DFT results

With DFT-LDA, we obtain for Ca2MgNSb in P4/mmm a volume of the unit cell (Z = 1) of 98.28 Å³ and a volume per atom of 19.66 Å³. With DFT (PBEsol), we obtain for TiMoSi2 in Pmn21 a volume of the unit cell (Z = 2) of 114.0 Å³ and a volume per atom of 14.25 Å³. With r2SCAN+rVV10, we obtain for Ti4CN2 in Cmcm a volume of the unit cell (28 atoms) of 294.8 Å³. Calculations on NaLi2AsS4 in Pmn21 with r2SCAN meta-GGA yield a volume of the unit cell (Z = 2) of 348.5 Å³.